GGA-PBEsol run on CdSbP in P4_122, temperature: 300 finished: lattice thermal conductivity in its best direction at 300 K by the Boltzmann equation in PBEsol = 2.72 W/(m K), mean lattice thermal conductivity with one isotope of each element at 300 K by the Boltzmann equation in PBEsol = 1.70 W/(m K), share of the heat-carrying phonons' scattering that is by four-phonon collisions at 300 K by the Boltzmann equation in PBEsol = 15.9 %, free path beyond which half of the heat is carried at 300 K by the Boltzmann equation in PBEsol = 55.1 nm, lattice thermal conductivity along a at 300 K by the Boltzmann equation in PBEsol = 1.18 W/(m K), lattice thermal conductivity along b at 300 K by the Boltzmann equation in PBEsol = 1.18 W/(m K)